{"compound": "monoclinic C1 Cl1 La1", "space_group": "No. 12", "method": "r²SCAN+rVV10", "volumetric mass density [g/cm3]": 4.47, "decomposition energy (negative if stable) [meV per atom]": 33, "cohesive energy of the solid [eV atom⁻¹]": 5.96, "density of states at the Fermi level [per eV per atom]": 0.35}
{"compound": "trigonal C1 F2 O3 S2", "space_group": "No. 152", "method": "r²SCAN+D4", "volumetric mass density [g/cm3]": 2.46, "decomposition energy (negative if stable) [meV per atom]": 388}
{"compound": "monoclinic O6 Rh1 Sr2 Ti1", "space_group": "No. 12", "method": "r2SCAN", "volumetric mass density [g/cm3]": 5.87}
{"compound": "hexagonal Co1 Ga1 S7 Sm3", "space_group": "No. 173", "method": "r2SCAN", "volumetric mass density [g/cm3]": 5.23}
{"compound": "orthorhombic Ga2 O5 Zr1", "space_group": "No. 63", "method": "r2SCAN", "volumetric mass density [g/cm3]": 5.32, "decomposition energy (negative if stable) [meV per atom]": 97, "cohesive energy of the solid [eV atom⁻¹]": 5.77}
{"compound": "monoclinic Cd1 Cu2 Ge1 S1 Se3", "space_group": "No. 8", "method": "r2SCAN", "volumetric mass density [g/cm3]": 5.44, "decomposition energy (negative if stable) [meV per atom]": 9, "cohesive energy of the solid [eV atom⁻¹]": 3.35}
{"compound": "orthorhombic Ba2 Cr1 O4", "space_group": "No. 62", "method": "r²SCAN+U", "remark": "elastically unstable", "volumetric mass density [g/cm3]": 5.47}
{"compound": "hexagonal Co1 Gd6 Te2", "space_group": "No. 189", "method": "r²SCAN+rVV10", "volumetric mass density [g/cm3]": 8.61}